Calculated properties

compound & space group & theory & result \\
\hline
tetragonal Na$_4$NpO$_5$ & I4/m, #87 & DFT-r2SCAN & m$_e$* (DOS) 22 m_0; effective density of states in the conduction band at 300 K 2.5e+21 cm^-3; energy of the next same-spin conduction band above the lowest conduction band 0.00 eV; hole density-of-states effective mass 40 m_0; N$_v$ at 300 K 6.4e+21 cm^-3; separation of the two highest valence bands in the VBM spin channel 0.00 eV \\
rhombohedral HfLi$_3$S$_8$Y$_3$ & R$\bar{3}$m, #166 & DFT-r2SCAN & m$_e$* (DOS) 0.61 m_0; effective density of states in the conduction band at 300 K 1.2e+19 cm^-3; CB1–CB2 separation 0.16 eV; hole effective mass m$_h$* 1.1 m_0; hole density-of-states effective mass 3.2 m_0; N$_v$ at 300 K 1.5e+20 cm^-3 \\
TlNiPdF5 & Imma & r2SCAN+U & m$_e$* (DOS) 2.8 m_0; effective density of states in the conduction band at 300 K 1.2e+20 cm^-3; energy of the next same-spin conduction band above the lowest conduction band 0.30 eV; hole effective mass m$_h$* 1.2 m_0; hole density-of-states effective mass 3.5 m_0; N$_v$ at 300 K 1.6e+20 cm^-3 \\
trigonal ordered RbYTe$_{1.5}$Se$_{0.5}$ & P3m1, #156 & r2SCAN+rVV10 & m$_e$* (DOS) 1.3 m_0; effective density of states in the conduction band at 300 K 3.9e+19 cm^-3; CB1–CB2 separation 0.19 eV; hole effective mass m$_h$* 0.61 m_0; hole density-of-states effective mass 1.6 m_0; N$_v$ at 300 K 5.1e+19 cm^-3 \\